Calculated properties

| Compound | Space group | Functional | Remark | Maximum zone-center phonon frequency (no LO-TO splitting) [cm-1] |
|---|---|---|---|---|
| HfNiSi3Zr | Amm2 | HSE06 | without LO-TO splitting | 378 |